Simulation summary

Formula, Symmetry, Functional, Remark, Result
ScF₃, P-3m1, r2SCAN meta-GGA, -, net magnetisation 0.00 μB per formula unit
C₄₀H₂₈CuN₂O₆, P-1, r²SCAN+rVV10, -, net moment 1.00 μB/formula unit
ZnHgGeTe₄, I-4, r²SCAN+rVV10, -, net magnetic moment per f.u. 0.00 Bohr magnetons
ScS₂, R3m, rev-vdW-DF2, -, total spin moment 0.00 μB/formula unit
SnMn₂Fe, Fm-3m, DFT-LDA, another spin order may be lower, magnetic moment 7.84 μB/formula unit
Au₃Rh₂, I4/mmm, SOGGA, another spin order may be lower, magnetic moment 1.02 μB/formula unit
TiScCs₂O₃N, P2₁/m, r²SCAN+rVV10, -, total spin moment 0.00 μB per formula unit
MnBr2·2H2O, C2/m, r²SCAN+U+rVV10, -, total spin moment 0.00 μB per formula unit
Sr₃TeO₆, Pa-3, GGA-PBEsol, -, net moment 0.00 μB/formula unit
MnCuZn6, Fm-3m, GGA-PBEsol, not the ground state, net magnetic moment 1.98 μB per formula unit
TaFeO₄, Pca2₁, r2SCAN meta-GGA, -, total magnetic moment 0.00 μB/formula unit
BeCu₂O₃, I-4m2, HSE06 hybrid DFT, -, net magnetisation 0.00 μB per formula unit
CdMgS₂, R-3m, r²SCAN+rVV10, -, total magnetic moment 0.00 μB per formula unit
Cu₃Pd₄Sb, P4/mmm, r²SCAN+rVV10, -, net magnetisation 0.00 μB per formula unit
Ga₃GdO₆, C2/m, r2SCAN meta-GGA, another spin order may be lower, total magnetic moment 7.0 μB/formula unit
URb₂Cl₅F, Cm, r²SCAN+U, -, magnetic moment 2.00 μB per formula unit
LiMgBeH5, P-1, r2SCAN meta-GGA, -, magnetic moment per formula unit 0.00 μB
B2 GaRu, -, r2SCAN meta-GGA, -, net magnetic moment 0.00 μB per formula unit
Zn₂EuP₂, P-3m1, rev-vdW-DF2, -, net magnetisation 6.99 μB per formula unit
Mo₆Zr₂Ce, P-3m1, GGA-PBE, -, net moment 0.00 μB/formula unit
AlGaNi, F-43m, GGA-PBEsol, -, net magnetic moment per f.u. 0.00 Bohr magnetons
Sc₂GeTe, R-3m, r²SCAN+rVV10, -, magnetic moment per formula unit 0.00 μB
TiVO4, Pmn21, GGA-PBE, -, net magnetic moment 1.00 μB per formula unit
SnBe₂GeP₄, P-4m2, r2SCAN meta-GGA, -, total spin moment 0.00 μB/formula unit
OsK₂Rb₃O₆, C2/m, r2SCAN meta-GGA, -, total spin moment 1.00 μB per formula unit
Ti₅TaC₄, P3m1, vdW-DF-C09, -, magnetic moment 0.50 μB/formula unit
Pt₂Ba, P6/mmm, GGA-PBE, -, net magnetic moment per f.u. 0.00 Bohr magnetons
Ir₂RhNi, P4/nmm, r2SCAN meta-GGA, the magnetic order is undecided, total magnetic moment 1.30 μB per formula unit
RbHfNF2, I4/mmm, GGA-PBE, -, total spin moment 0.00 μB/formula unit
Al₇MgLa₂, P-4m2, r2SCAN meta-GGA, -, magnetic moment per formula unit 0.00 μB
RhCo4Ni, P3m1, DFT-LDA, another spin order may be lower, total spin moment 7.35 μB/formula unit
calcio-olivine (Ca₂SiO₄), -, PBE0, -, total magnetic moment per formula unit 0.00 μB